Simulation summary

- Fe₆Co (C2/m, monoclinic): PET-OMat-S (machine-learned potential) cell volume V 160.7 Å³, number of formula units Z 2, volume per atom 11.48 Å³
- Mg₃SeTe₂ (P6₃mc, hexagonal): SevenNet-l3i5 (machine-learned potential) cell volume V (12 atoms) 381.9 Å³
- Ba₂TiSnS₆ (Fm3̄m, cubic): DFT-r2SCAN cell volume V (40 atoms) 955.9 Å³, volume per atom 23.90 Å³
- BaYAgSe₃ (Cmcm, orthorhombic): PET-MAD-S 1.6+D3(BJ) (machine-learned potential) cell volume V 640.7 Å³, number of atoms in the cell 24
- CsLiTe (Pnma, orthorhombic): PET-OMat-S (machine-learned potential) cell volume V (12 atoms) 492.7 Å³, volume per atom 41.06 Å³
- Nb₃As (Pm3̄n, cubic): DFT-HSE06 cell volume V (Z = 2) 132.6 Å³
- In2Ga3AlN6 (P3m1): GFN1-xTB (tight binding) cell volume V (Z = 1) 170.8 Å³
- LaFe₂Al₅ (Immm, orthorhombic): DFT-r2SCAN cell volume V 281.6 Å³, number of formula units Z 2, volume per atom 17.60 Å³
- ZrHfMo₄N₆ (P3̄m1, trigonal): DFT-PBEsol cell volume V (12 atoms) 124.7 Å³, volume per atom 10.39 Å³
- KW3Te3 (P63/m): r²SCAN+rVV10 cell volume V (14 atoms) 372.3 Å³, volume per atom 26.59 Å³
- rock salt magnesium sulphide (Fm3̄m, cubic): DFT-PBEsol cell volume V 138.8 Å³, number of atoms in the cell 8
- Na₁₁Ni₄Te₃O₁₉ (P1, triclinic): r²SCAN+U cell volume V 426.6 Å³, number of formula units Z 1
- Ge₉Sn (I4̄, tetragonal): AM05 cell volume V 485.7 Å³, number of atoms in the cell 20, volume per atom 24.29 Å³
- Cs₂SnSe₂S (C2/m, monoclinic): r²SCAN+rVV10 cell volume V 918.7 Å³, number of formula units Z 4
- VFe₄Sn (F4̄3m, cubic): DFT-r2SCAN cell volume V 333.6 Å³, number of formula units Z 4
- SnGeSi₂O₈ (Pmmm, orthorhombic): PBE+D3 cell volume V 114.3 Å³, number of formula units Z 1